First-principles data

1. HgCd$_{2}$SSe$_{2}$ (Cm): SCAN (remark: doubtful: it includes the strain energy of another functional's geometry) formation energy -0.56 eV per atom
2. Pbam Ru5Si3(010) on Cmcm YGe(010): r2SCAN+rVV10 work of separation 3.20 J/m², shortest distance across 2.53 Å, contact potential 1.98 eV
3. amorphous Ga0.7La0.3O1.5 on GaN: DFT (r2SCAN) (remark: a learned potential made the glass) insulator density 5.318 g/cm³, insulator's optical permittivity 3.570
4. LaAgCd (P-6m2): DFT (r2SCAN) formation energy -0.36 eV per atom
5. Fe$_{7}$CoN$_{2}$ (Fm$\bar{3}$m): DFT (r2SCAN) states at the Fermi level 0.69 per eV per atom
6. Ba2IrO3 (Immm): PBEsol + spin-orbit coupling plasma energy (a) 5.0 eV, plasma energy (b) 0.49 eV, plasma energy (c) 0.21 eV
7. copper oxoselenite-II: DFT (r2SCAN) hole mass (at 6° from a) 8.6 m_e, hole mass (at 6° from the normal to the ab plane) 21 m_e, hole mass (along b) 33 m_e
8. FrSr2Ta3O10 (No. 123): DFT (r2SCAN) energy above hull 0.0 meV/atom, density 7.55 g/cm³, formation energy with spin-orbit coupling -3.178 eV/atom
9. Sr$_{2}$CaP$_{2}$ (Cmc2$_{1}$): Boltzmann equation in r2SCAN+rVV10 share of the lattice thermal conductivity that is tunnelling between modes at 300 K by the Boltzmann equation in r2SCAN 7.84 %, ratio of the best direction's lattice thermal conductivity to the worst's at 300 K by the Boltzmann equation in r2SCAN 1.34, lattice thermal conductivity in its worst direction at 300 K by the Boltzmann equation in r2SCAN 1.74 W/(m K), mean width of the phonons, as a share of their frequency, at 300 K by the Boltzmann equation in r2SCAN 2.34 %, mean lattice thermal conductivity at 300 K by the Boltzmann equation in r2SCAN 1.96 W/(m K)
10. Cs$_{3}$CeEr$_{3}$Se$_{8}$ (R$\bar{3}$m): r2SCAN+rVV10 distance to the next valence band 0.00 eV
11. Ta$_{3}$Nb$_{4}$Ni$_{6}$ (R$\bar{3}$m): DFT (r2SCAN) electrons per atom (filled shells, Ta 5d) 4.1, band centre from the Fermi level (filled shells, Ta 5d) -2.47 eV, electrons per atom (filled shells, Nb 4d) 4.3, band centre from the Fermi level (filled shells, Nb 4d) -2.31 eV, electrons per atom (filled shells, Ni 3d) 8.7, band centre from the Fermi level (filled shells, Ni 3d) -2.45 eV
12. lithium hexafluorotantalate (LiTaF$_{6}$) (R$\bar{3}$), (01$\bar{1}$2) facet, F termination above 2 F, from the bulk band edges: DFT (r2SCAN) surface ionization energy 10.95 eV
13. Ni$_{2}$Mo$_{2}$AgCu$_{3}$ (P4mm): PET-OMat-S (machine-learned potential) volume 13.2 Å³ per atom
14. CsCl-type TbMg: DFT (r2SCAN) mean Bader charge (Tb) 0.67 e, mean Bader charge (Mg) -0.67 e
15. SrMgZn2H8 (Cmmm): hybrid DFT (HSE06) theoretical band gap 1.53 eV
16. SrMgZn$_{2}$Ga$_{2}$ (P$\bar{3}$m1): optB88-vdW volume 20.9 Å³ per atom